Computed values

formula & system & functional & remark & change in electron barrier height upon doping [eV] \\
\hline
P-for-Si substitution at the TiSi$_{2}$(111)/Si(001) interface, TiSi$_{2}$ in the C54 phase & 1.12×10¹⁴/cm² & HSE06 & an idealized interface; the same calculation in r2SCAN failed its lab check & -0.05 \\
B-for-Si substitution at the TiSi$_{2}$(311)/Si(111) interface, TiSi$_{2}$ in the C54 phase & 1.3×10¹⁴/cm² & r2SCAN & another sort of site lies lower; a nearly equal site gives another shift; a lone dopant may differ; an idealized interface; this method failed its lab check & 0.12 \\